WNi14Zn (space group P4/mmm) by DFT-r2SCAN => total spin magnetic moment with spin-orbit coupling 6.64 μB per formula unit
Ba4BiTe2 (space group I41/amd) by r2SCAN+rVV10 => total spin magnetic moment with spin-orbit coupling 0.93 μB per formula unit
Sc4AuC2S (space group P-6m2) by DFT-r2SCAN => total spin magnetic moment with spin-orbit coupling 0.52 μB per formula unit
Y4IrTe (space group Pnma) by DFT-r2SCAN => total spin magnetic moment with spin-orbit coupling 0.35 μB per formula unit
RbK3Pt2As2 (space group Pm) by r2SCAN+rVV10 => total spin magnetic moment with spin-orbit coupling 0.90 μB per formula unit
V3O2Te4 (space group C2/m) by r2SCAN+rVV10 => total spin magnetic moment with spin-orbit coupling 5.64 μB per formula unit
HfTaC (space group P3m1) by DFT-r2SCAN => total spin magnetic moment with spin-orbit coupling 0.33 μB per formula unit
Fe8Sn2B3 (space group Pmmn) by DFT-r2SCAN => total spin magnetic moment with spin-orbit coupling 18.42 μB per formula unit